Task: estimate the SevenNet-l3i5 (machine-learned potential) result for Ba₂SrMnS₄O₂ (space group I4/mmm, no. 139).
Answer: cell volume 454.3 Å³ and number of atoms in the cell 20